Task: estimate the CAM-B3LYP result for bismuth zinc oxyborate in Pba2 (geometry: r2SCAN).
Answer: calculated Eg (direct) 6.89 eV

Q: What does r²SCAN give for TaV2N in C2/m?
A: The average Bader volume per Ta atom is 16.6 Å3, the average Bader volume per V atom is 11.5 Å3 and the average Bader volume per N atom is 9.7 Å3.

Q: What does r²SCAN give for ScPt2Cu in Pmmm?
A: The 3d-projected electron count per Sc site in the occupied bands is 1.9, the occupied Sc 3d band center relative to the Fermi level is -2.86 eV, the 5d-projected electron count per Pt site in the occupied bands is 9.0, the occupied Pt 5d band center relative to the Fermi level is -3.39 eV, the 3d-projected electron count per Cu site in the occupied bands is 9.8 and the occupied Cu 3d band center relative to the Fermi level is -2.29 eV.

Task: estimate the r²SCAN result for Y2CS in R-3m (T/K = 300).
Answer: cubic anharmonic force as a percentage of the harmonic force at classical thermal displacements 13, 4ph percentage of the scattering rate of heat-carrying modes 6 and Wigner coherence term as a percentage of total κL 1

Task: estimate the r²SCAN result for Tl2H2I3Br in Fmm2 (biaxially strained by -0.5% in the (001) plane).
Answer: lowest optical phonon frequency at Γ (imaginary shown as negative) 19.68 1/cm

Q: What does r2SCAN+D3(BJ)-ATM give for Ba2BiNbO6 in R-3 (+2% biaxial strain in the (0001) plane)?
A: The lowest optical phonon frequency at Γ (imaginary shown as negative) is -80.45 1/cm, the relative permittivity εr (electronic contribution, averaged over directions) is 5.511, the mean long-wavelength refractive index is 2.348 and the double refraction (ne − no) is -0.035.

Q: What does r²SCAN give for recoil-free γ-ray resonance absorption by osmium-189 in cesium sodium osmium oxide CsNaOsO4 in I-4?
A: The Os isomer shift relative to a ¹⁸⁹Ir source is -3.33 mm/s.

Q: What does rVV10 give for NiAsS4 in C2/m?
A: The E_f is -0.20 eV/atom.

Task: estimate the r²SCAN result for Zr3SnS in Pnma.
Answer: unscreened Drude plasma frequency ħω_p 2.13 eV, minimum unscreened plasma energy over polarizations 1.89 eV, position of the lowest plasmon resonance 17.64 eV, −ε1/ε2 at 633 nm 0.02, solar absorptivity of the opaque material 44 % and VLT (10 nm film) 26 %

Task: estimate the r2SCAN+rVV10 result for Rb2Ba3Br8 in C2/m.
Answer: electron effective mass along the b axis 0.42 m_0, effective electron mass in the c direction 0.45 m_0 and effective electron mass along a* 0.50 m_0

Q: What does r2SCAN+rVV10 give for the potassium bismuth mercury sulfide KBiHgS3 in P2_1/m?
A: The 3p-projected electron count per K site in the occupied bands is 6.0, the barycentre of the filled part of the K 3p band referenced to the valence band edge Ev is -13.02 eV, the 6s-projected electron count per Bi site in the occupied bands is 1.9, the barycentre of the filled part of the Bi 6s band referenced to the valence band edge Ev is -9.81 eV, the 6p-projected electron count per Bi site in the occupied bands is 2.2 and the 5d-projected electron count per Hg site in the occupied bands is 9.9.

Task: estimate the r2SCAN+rVV10 result for the thallium lead bromide Tl6PbBr8 in R-3.
Answer: mh* (ab plane) 1.4 m_0 and hole effective mass along the c axis 1.8 m_0